Simulation summary

compound & symmetry & theory & result \\
\hline
Y₂Pd₄Pt₂B & I4/mmm & DFT-r2SCAN & mean Bader charge (Y) 1.82 e; mean Bader charge (Pd) -0.49 e; mean Bader charge (Pt) -0.97 e; mean Bader charge (B) 0.27 e \\
BaF3 & Pmmn & DFT-r2SCAN & mean Bader charge (Ba) 1.74 e; mean Bader charge (F) -0.58 e \\
Mg₅Rh₄Ag & P4/mmm & DFT-r2SCAN & mean Bader charge (Mg) 1.58 e; mean Bader charge (Rh) -1.69 e; mean Bader charge (Ag) -1.13 e \\
Ca₂YZn & P4mm & DFT-r2SCAN & mean Bader charge (Ca) 1.00 e; mean Bader charge (Y) 0.20 e; mean Bader charge (Zn) -2.20 e \\
Hf₃NbAl₂ & P3̄m1 & DFT-r2SCAN & mean Bader charge (Hf) 0.76 e; mean Bader charge (Nb) -0.32 e; mean Bader charge (Al) -0.98 e \\
Ca₃Ga₃Si & C2/m & DFT-r2SCAN & mean Bader charge (Ca) 1.33 e; mean Bader charge (Ga) -0.99 e; mean Bader charge (Si) -1.04 e \\
Sr3InTi2O9 & P-3m1 & DFT-r2SCAN & mean Bader charge (Sr) 1.64 e; mean Bader charge (In) 2.00 e; mean Bader charge (Ti) 2.34 e; mean Bader charge (O) -1.29 e \\
Am₆ZrO₁₂ & R3̄ & DFT-r2SCAN & mean Bader charge (Am) 2.17 e; mean Bader charge (Zr) 2.66 e; mean Bader charge (O) -1.31 e \\
YMg3Pd12 & P4/mmm & DFT-r2SCAN & mean Bader charge (Y) 1.74 e; mean Bader charge (Mg) 1.62 e; mean Bader charge (Pd) -0.55 e \\
NH₄Te₂ & I4̄2m & r2SCAN+rVV10 & mean Bader charge (N) -1.16 e; mean Bader charge (H) 0.47 e; mean Bader charge (Te) -0.36 e \\
CeNdN₂ & R3̄m & DFT-r2SCAN & mean Bader charge (Ce) 1.84 e; mean Bader charge (Nd) 1.75 e; mean Bader charge (N) -1.79 e \\
Mg₅ZnO₆ & C2/m & DFT-r2SCAN & mean Bader charge (Mg) 1.75 e; mean Bader charge (Zn) 1.30 e; mean Bader charge (O) -1.67 e \\
LaGaBr₄ & C2/m & r2SCAN+rVV10 & mean Bader charge (La) 2.00 e; mean Bader charge (Ga) 0.69 e; mean Bader charge (Br) -0.67 e \\
Cu₃Ag & C2/m & DFT-r2SCAN & mean Bader charge (Cu) 0.05 e; mean Bader charge (Ag) -0.16 e \\
Ti₃Pt₄In & Pmma & DFT-r2SCAN & mean Bader charge (Ti) 1.46 e; mean Bader charge (Pt) -1.26 e; mean Bader charge (In) 0.67 e \\
AgAuCr₂Se₄ & P6̄m2 & DFT-r2SCAN & mean Bader charge (Ag) 0.28 e; mean Bader charge (Au) 0.07 e; mean Bader charge (Cr) 1.27 e; mean Bader charge (Se) -0.72 e \\